Calculated properties

* ZrSiC₂ (P3m1): DFT (PBEsol) (remark: doubtful) εs 23.4
* alpha-cesium chloride (Pm3̄m): DFT (PBE) εs 10.0; vs expt.: static permittivity = 7.2 (table mostly at 300 K)